| crystal | space group | theory | result |
|---|---|---|---|
| monoclinic Be3ZnSTeSe2 | Cm, #8 | RPBE | unit-cell volume (Z = 2) 320.7 Å³ |
| orthorhombic KAuZrS3 | Cmcm, #63 | PBE | conventional cell volume 567.4 Å³; number of atoms in the cell 24; volume per atom 23.64 Å³ |
| orthorhombic Sr2Pd3O5 | Cmmm, #65 | HSE06 | unit-cell volume (20 atoms) 285.3 Å³ |
| monoclinic Sn2TiS4Te2 | C2/m, #12 | rVV10 | conventional cell volume 477.5 Å³; number of formula units Z 2 |
| rhombohedral BAlP2 | R3m, #160 | PET-MAD-S 1.6+D3(BJ) (machine-learned potential) | volume of the unit cell (hexagonal axes) 188.1 Å³; number of formula units Z 3 |
| orthorhombic BaMn2O4 | Pbcm, #57 | r2SCAN+U | unit cell volume (28 atoms) 372.7 Å³ |
| orthorhombic LiMnO2 | - | r2SCAN+rVV10 | unit cell volume (8 atoms) 72.08 Å³; volume per atom 9.010 Å³ |
| TcPt4 | R-3m | r²SCAN | unit cell volume (hexagonal axes, 30 atoms) 451.5 Å³ |